Calculated properties

## (001) NbCoO$_{4}$ surface (C2/m, No. 12), terminated by 2 O, with Co beneath
r2SCAN+U results
filled surface-state level above E$_{v}$: 0.78 eV
isotropic surface stress f (tensile positive): 3.7 N/m

## (010) Mn$_{2}$CaSrO$_{6}$ surface (Pmc2$_{1}$, No. 26), terminated by 2 O, with O beneath
r2SCAN+U results
filled surface-state level above E$_{v}$: 0.12 eV
isotropic surface stress f (tensile positive): 0.1 N/m

## TlBF$_{4}$ (thallium tetrafluoroborate) (Pnma, No. 62), (100) slab, terminated by F (out of BF$_{3}$), with BF$_{2}$ (out of BF$_{3}$), TlF, TlF, BF$_{3}$, BF$_{3}$ and TlF beneath
r²SCAN results
filled surface-state level above E$_{v}$: 0.33 eV
lowest empty surface level below the bottom of the conduction band: 0.16 eV
isotropic surface stress f (tensile positive): 0.0 N/m

## (10$\bar{1}$0) 6H-perovskite Ru$_{2}$CaBa$_{3}$O$_{9}$ surface, terminated by a half layer of Ba$_{2}$Ca$_{2}$, with O beneath
r²SCAN results
filled surface-state level above E$_{v}$: 0.22 eV
lowest empty surface level below the bottom of the conduction band: 0.17 eV
isotropic surface stress f (tensile positive): 0.9 N/m

## (10$\bar{1}$) TiLaF$_{7}$ surface (P2$_{1}$/c, No. 14), La-terminated, with 2 F beneath
r²SCAN results
filled surface-state level above E$_{v}$: 0.32 eV
isotropic surface stress f (tensile positive): 0.5 N/m

## BaZnF$_{4}$ (barium zinc fluoride) (Cmc2$_{1}$, No. 36), (100) slab, BaZnF$_{4}$-terminated, with BaZnF$_{4}$ beneath
r²SCAN results
filled surface-state level above E$_{v}$: 0.30 eV
isotropic surface stress f (tensile positive): 0.8 N/m

## BeAs2 (C2/c), (001) surface, ending in BeAs over 2 As
r²SCAN results
filled surface-state level above E$_{v}$: 0.12 eV
isotropic surface stress f (tensile positive): 0.8 N/m

## (10$\bar{1}$0) Nb$_{4}$BaO$_{11}$ surface (P6$_{3}$22, No. 182), terminated by a half layer of Nb$_{2}$O$_{2}$, with 2 O and 2 O beneath
r²SCAN results
filled surface-state level above E$_{v}$: 0.26 eV
isotropic surface stress f (tensile positive): -0.4 N/m

## (101) BiGaPt$_{2}$Zr$_{2}$ surface (I$\bar{4}$2d, No. 122), terminated by a half layer of Pt, with ZrBi beneath
r²SCAN results
filled surface-state level above E$_{v}$: 0.26 eV
lowest empty surface level below the bottom of the conduction band: 0.59 eV
isotropic surface stress f (tensile positive): 1.9 N/m